{"formula": "Sc3Pt3Al8", "sg": "C2/m", "xc": "r2SCAN", "unscreened Drude plasma energy [eV]": 3.21, "smallest principal Drude plasma energy ħω_p [eV]": 2.66, "position of the lowest plasmon resonance [eV]": 16.60, "localised surface plasmon Q factor (−ε1/ε2) for 633 nm light": 0.03, "total solar absorptance of an opaque surface [%]": 43, "luminous transmittance T_lum for a 10 nm thin film [%]": 25}
{"formula": "Sc2CoNiAl4 intermetallic", "sg": "Amm2", "xc": "r2SCAN", "unscreened Drude plasma energy [eV]": 3.91, "smallest principal Drude plasma energy ħω_p [eV]": 3.24, "position of the lowest plasmon resonance [eV]": 15.88, "localised surface plasmon Q factor (−ε1/ε2) for 633 nm light": 0.04, "total solar absorptance of an opaque surface [%]": 43, "luminous transmittance T_lum for a 10 nm thin film [%]": 24}
{"formula": "BaInAl intermetallic", "sg": "Pnma", "xc": "r2SCAN", "unscreened Drude plasma energy [eV]": 1.91, "smallest principal Drude plasma energy ħω_p [eV]": 1.49, "position of the lowest plasmon resonance [eV]": 10.76, "total solar absorptance of an opaque surface [%]": 43, "luminous transmittance T_lum for a 10 nm thin film [%]": 16, "bandwidth of hyperbolic dispersion [eV]": 0.00}
{"formula": "LaAu2Ga3", "sg": "C2/m", "xc": "r2SCAN", "unscreened Drude plasma energy [eV]": 3.95, "smallest principal Drude plasma energy ħω_p [eV]": 3.12, "position of the lowest plasmon resonance [eV]": 12.99, "localised surface plasmon Q factor (−ε1/ε2) for 633 nm light": 0.24, "total solar absorptance of an opaque surface [%]": 38, "luminous transmittance T_lum for a 10 nm thin film [%]": 24}
{"formula": "Ti2PdC", "sg": "R3m", "xc": "r2SCAN", "unscreened Drude plasma energy [eV]": 3.57, "smallest principal Drude plasma energy ħω_p [eV]": 2.78, "position of the lowest plasmon resonance [eV]": 10.96, "total solar absorptance of an opaque surface [%]": 47, "luminous transmittance T_lum for a 10 nm thin film [%]": 32, "bandwidth of hyperbolic dispersion [eV]": 0.00}
{"formula": "ScCu4Sn intermetallic", "sg": "F-43m", "xc": "r2SCAN", "unscreened Drude plasma energy [eV]": 4.02, "position of the lowest plasmon resonance [eV]": 14.08, "localised surface plasmon Q factor (−ε1/ε2) for 633 nm light": 0.68, "total solar absorptance of an opaque surface [%]": 36, "luminous transmittance T_lum for a 10 nm thin film [%]": 17, "mean interband ε″ (800–2500 nm)": 28}
{"formula": "ScZrPd2 intermetallic", "sg": "Fm-3m", "xc": "r2SCAN", "unscreened Drude plasma energy [eV]": 5.42, "position of the lowest plasmon resonance [eV]": 11.19, "localised surface plasmon Q factor (−ε1/ε2) for 633 nm light": 0.82, "total solar absorptance of an opaque surface [%]": 38, "luminous transmittance T_lum for a 10 nm thin film [%]": 55, "mean interband ε″ (800–2500 nm)": 19}
{"formula": "thorium americium oxide Th4AmO10", "sg": "I4/mmm", "xc": "r2SCAN", "unscreened Drude plasma energy [eV]": 0.87, "smallest principal Drude plasma energy ħω_p [eV]": 0.01, "position of the lowest plasmon resonance [eV]": 0.66, "width of the transparent region above the plasmon frequency [eV]": 3.67, "total solar absorptance of an opaque surface [%]": 86, "luminous transmittance T_lum for a 10 nm thin film [%]": 91}
{"formula": "CaMg2Ir intermetallic", "sg": "Pnma", "xc": "r2SCAN", "unscreened Drude plasma energy [eV]": 3.33, "smallest principal Drude plasma energy ħω_p [eV]": 3.03, "position of the lowest plasmon resonance [eV]": 7.82, "localised surface plasmon Q factor (−ε1/ε2) for 633 nm light": 0.31, "total solar absorptance of an opaque surface [%]": 40, "luminous transmittance T_lum for a 10 nm thin film [%]": 30}
{"formula": "NiAuBi3", "sg": "C2/m", "xc": "r2SCAN", "unscreened Drude plasma energy [eV]": 4.32, "smallest principal Drude plasma energy ħω_p [eV]": 3.32, "position of the lowest plasmon resonance [eV]": 13.60, "localised surface plasmon Q factor (−ε1/ε2) for 633 nm light": 0.14, "total solar absorptance of an opaque surface [%]": 36, "luminous transmittance T_lum for a 10 nm thin film [%]": 16}
{"formula": "MgInSn2 intermetallic", "sg": "P4/mmm", "xc": "r2SCAN", "unscreened Drude plasma energy [eV]": 8.58, "smallest principal Drude plasma energy ħω_p [eV]": 7.58, "position of the lowest plasmon resonance [eV]": 12.45, "localised surface plasmon Q factor (−ε1/ε2) for 633 nm light": 1.2, "total solar absorptance of an opaque surface [%]": 16, "luminous transmittance T_lum for a 10 nm thin film [%]": 12}
{"formula": "Mg5HfIr6 intermetallic", "sg": "Cmmm", "xc": "r2SCAN", "unscreened Drude plasma energy [eV]": 6.76, "smallest principal Drude plasma energy ħω_p [eV]": 6.52, "position of the lowest plasmon resonance [eV]": 19.00, "localised surface plasmon Q factor (−ε1/ε2) for 633 nm light": 0.12, "total solar absorptance of an opaque surface [%]": 34, "luminous transmittance T_lum for a 10 nm thin film [%]": 30}
{"formula": "yttrium titanium phosphide Y5TiP6", "sg": "C2/m", "xc": "r2SCAN", "unscreened Drude plasma energy [eV]": 2.94, "smallest principal Drude plasma energy ħω_p [eV]": 2.78, "position of the lowest plasmon resonance [eV]": 16.84, "total solar absorptance of an opaque surface [%]": 61, "luminous transmittance T_lum for a 10 nm thin film [%]": 35, "bandwidth of hyperbolic dispersion [eV]": 0.00}
{"formula": "LaPtIn", "sg": "Pnma", "xc": "r2SCAN", "unscreened Drude plasma energy [eV]": 2.99, "smallest principal Drude plasma energy ħω_p [eV]": 2.35, "position of the lowest plasmon resonance [eV]": 12.44, "total solar absorptance of an opaque surface [%]": 43, "luminous transmittance T_lum for a 10 nm thin film [%]": 28, "bandwidth of hyperbolic dispersion [eV]": 0.00}
{"formula": "Zr2TiPtN", "sg": "P4/mmm", "xc": "r2SCAN", "unscreened Drude plasma energy [eV]": 3.86, "smallest principal Drude plasma energy ħω_p [eV]": 3.78, "position of the lowest plasmon resonance [eV]": 13.08, "total solar absorptance of an opaque surface [%]": 46, "luminous transmittance T_lum for a 10 nm thin film [%]": 27, "bandwidth of hyperbolic dispersion [eV]": 0.00}
{"formula": "BaAg2Sn intermetallic", "sg": "R-3m", "xc": "r2SCAN", "unscreened Drude plasma energy [eV]": 4.12, "smallest principal Drude plasma energy ħω_p [eV]": 2.28, "position of the lowest plasmon resonance [eV]": 9.36, "localised surface plasmon Q factor (−ε1/ε2) for 633 nm light": 0.56, "total solar absorptance of an opaque surface [%]": 45, "luminous transmittance T_lum for a 10 nm thin film [%]": 42}